DFT results

1. FeSe2I (C2/m): PBEsol volume of the unit cell 179.4 Å³, number of atoms in the cell 8, volume per atom 22.43 Å³
2. TaNbMo2 (P4/mmm): r2SCAN+SOC volume of the unit cell (4 atoms) 66.56 Å³